DFT results

compound, symmetry, functional, result
orthorhombic Sn2Rb2O3, No. 31, r2SCAN+rVV10, cell volume V 338.5 Å³; number of formula units Z 2
rhombohedral Al3GaN3As, No. 160, DFT-PBEsol, "unit cell volume (hexagonal axes, 24 atoms) 311.1 Å³; volume per atom 12.96 Å³"
hexagonal Ga3InZn2Mg12, No. 174, DFT (LDA), cell volume V 343.1 Å³; number of formula units Z 1
rhombohedral V2MoC2, No. 166, DFT-PBEsol, unit cell volume (hexagonal axes) 157.5 Å³; number of formula units Z 3; volume per atom 10.50 Å³
Sc4V2O9, P-3c1, r2SCANh, unit-cell volume 333.3 Å³; number of formula units Z 2
orthorhombic SnCdH3F3, No. 47, DFT-PBEsol, volume of the unit cell 133.7 Å³; number of atoms in the cell 8
hexagonal AlZnY, No. 194, DFT-PBEsol, unit cell volume (Z = 4) 239.9 Å³
rhombohedral Al5InN4P2, No. 146, TM, "cell volume (hexagonal axes, 36 atoms) 537.5 Å³"
orthorhombic Pt5Co, No. 65, N12, cell volume 174.0 Å³; number of atoms in the cell 12
orthorhombic AuHSe, No. 39, HSE06+D3(BJ), cell volume V 231.4 Å³; number of atoms in the cell 12
Pd4In3GaSn4, P-43m, DFT (r2SCAN), volume of the unit cell 259.4 Å³; number of formula units Z 1
cubic Fe4ZnCu3O12, No. 204, r2SCAN+U, volume of the unit cell 390.0 Å³; number of atoms in the cell 40; volume per atom 9.750 Å³
monoclinic GeSi2, No. 8, GFN1-xTB (tight binding), unit-cell volume (24 atoms) 546.0 Å³
PdAuBi6, R-3, DFT (r2SCAN), "cell volume V (hexagonal axes, 24 atoms) 679.4 Å³; volume per atom 28.31 Å³"
orthorhombic Pb2SeTe, No. 74, DFT-PBEsol, volume of the conventional unit cell (32 atoms) 982.5 Å³; volume per atom 30.70 Å³
monoclinic ZrMgS3, No. 11, DFT (r2SCAN), volume of the conventional unit cell (Z = 2) 215.1 Å³
D019 Al3Ti, -, hybrid DFT (HSE06), unit cell volume (8 atoms) 125.2 Å³
orthorhombic Ta2Sr2O7, No. 63, DFT (r2SCAN), unit cell volume 619.8 Å³; number of formula units Z 4
tetragonal Pt2GeSi, No. 99, DFT (r2SCAN), unit-cell volume 61.11 Å³; number of atoms in the cell 4
Y2S2Te, I41md, DFT-PBE, volume of the unit cell 786.6 Å³; number of formula units Z 4; volume per atom 39.33 Å³
SrC2-I, -, DFT (r2SCAN), unit cell volume (Z = 2) 114.8 Å³
cubic Ga6La, No. 221, DFT-PBEsol, unit cell volume 196.4 Å³; number of atoms in the cell 7
orthorhombic SnSc2MgSi, No. 26, LAK, conventional cell volume 213.3 Å³; number of atoms in the cell 10
ErNiGa5, P4/mmm, DFT-PBEsol, unit-cell volume (Z = 1) 115.4 Å³